Simulation summary

r²SCAN gives Fe₃Ta₂La (space group P4/mmm, No. 123) an energy above hull of 225 meV/atom, a cohesive energy of 5.49 eV/atom, a states at Fermi level of 0.67 per eV per atom, an unenhanced Sommerfeld coefficient of 9.48 mJ/(mol K²), a density of 11.14 g/cm³ and a formation energy with spin-orbit coupling of 0.143 eV/atom.
r²SCAN predicts that Mn₅CrNb₂B₂ (space group P4/mbm, No. 127) has an energy above hull of 127 meV/atom, a cohesive energy of 4.70 eV/atom, a states at Fermi level of 0.57 per eV per atom, an unenhanced Sommerfeld coefficient of 13.4 mJ/(mol K²) and a density of 7.53 g/cm³.
r²SCAN predicts that Rh₂ScP₂ (space group I4/mmm, No. 139) has an energy above hull of 102 meV/atom, a cohesive energy of 5.42 eV/atom, a states at Fermi level of 0.41 per eV per atom, an unenhanced Sommerfeld coefficient of 4.85 mJ/(mol K²) and a density of 7.11 g/cm³.
r²SCAN predicts that Mn (space group Cmcm) has an energy above hull of 0.0 meV/atom, a cohesive energy of 3.23 eV/atom, a states at Fermi level of 0.72 per eV per atom, an unenhanced Sommerfeld coefficient of 1.70 mJ/(mol K²) and a density of 6.21 g/cm³. Experiment gives Mn (I-43m) a cohesive energy of 67 kcal/mol, or 2.91 eV per atom (300 K). Experiment gives Mn (cubic) a Sommerfeld coefficient of 14 mJ/(mol K²) and a density of 7.3 g/cm³.
r2SCAN+rVV10 gives Cs2PtI6 (space group Fm-3m) a vibrational entropy (50 K) of 125.1 J/(mol K), a vibrational entropy (100 K) of 247.5 J/(mol K), a vibrational entropy (200 K) of 392.4 J/(mol K), a vibrational entropy (298 K) of 479.7 J/(mol K), a vibrational entropy (600 K) of 635.4 J/(mol K) and a vibrational entropy (1000 K) of 749.7 J/(mol K).
r2SCAN+rVV10 gives TiUBa₂S₆ (space group C2/m, No. 12) an energy above hull of 30 meV/atom, a cohesive energy of 5.41 eV/atom, a states at Fermi level of 0.35 per eV per atom, an unenhanced Sommerfeld coefficient of 8.3 mJ/(mol K²), a density of 5.06 g/cm³ and a formation energy with spin-orbit coupling of -2.038 eV/atom.
r²SCAN gives Mn₂VHf (space group Fm3̄m, No. 225) an energy above hull of 158 meV/atom, a cohesive energy of 4.41 eV/atom, a states at Fermi level of 0.98 per eV per atom, an unenhanced Sommerfeld coefficient of 9.24 mJ/(mol K²), a density of 9.02 g/cm³ and a formation energy with spin-orbit coupling of -0.046 eV/atom.
r²SCAN gives Mg6CuGa (space group I4/mmm) an energy above hull of 71 meV/atom, a cohesive energy of 2.16 eV/atom, a states at Fermi level of 0.34 per eV per atom, an unenhanced Sommerfeld coefficient of 6.40 mJ/(mol K²) and a density of 2.95 g/cm³.